DFT results

orthorhombic MnVO$_3$ [Cmcm] by r2SCAN+U -> mean Bader basin volume (Mn) 12.0 Å³, mean Bader basin volume (V) 8.1 Å³, mean Bader basin volume (O) 16.9 Å³
V2Mo6Cr [P-3m1] by r2SCAN -> mean Bader basin volume (V) 11.2 Å³, mean Bader basin volume (Mo) 16.3 Å³, mean Bader basin volume (Cr) 11.7 Å³
monoclinic Ti$_2$FeRu$_4$RhB$_2$ [P2/m] by r2SCAN -> mean Bader basin volume (Ti) 9.4 Å³, mean Bader basin volume (Fe) 10.4 Å³, mean Bader basin volume (Ru) 15.9 Å³, mean Bader basin volume (Rh) 16.5 Å³, mean Bader basin volume (B) 7.2 Å³
triclinic (NH$_4$)$_2$Zn$_5$(HPO$_3$)$_6$·4H$_2$O [P$\bar{1}$] by r2SCAN+rVV10 -> mean Bader basin volume (N) 16.4 Å³, mean Bader basin volume (H) 4.4 Å³, mean Bader basin volume (Zn) 10.3 Å³, mean Bader basin volume (P) 3.8 Å³, mean Bader basin volume (O) 16.9 Å³